Computed values

Formula, Symmetry, Theory, Remark, Magnetic moment [μB/formula unit]
LaBe₂Al, "R3̄m, no. 166", DFT (r2SCAN), -, 0.00
LiPt₂Ga, "Fm3̄m, no. 225", DFT (r2SCAN), -, 0.00
SrTi₂O₅, "C2, no. 5", DFT (r2SCAN), -, 0.00
Ni7Ir, Fm-3m, DFT (PBEsol), -, 4.20
Mn₂Fe₃Sn₃, "Pmmm, no. 47", mBEEF, another spin order may be lower, 13.48
Ta₂O₃BrCl₃, "Cm, no. 8", r²SCAN+D4, -, 0.00
K₃Ac₃NpS₈, "R3̄m, no. 166", r²SCAN+rVV10, -, 0.00
RbMn₃Cr₂S₈, "C2/m, no. 12", hybrid DFT (HSE06), "doubtful: the run may have ended in a false, metastable or unconverged electronic or spin state; another spin order may be lower", 14.0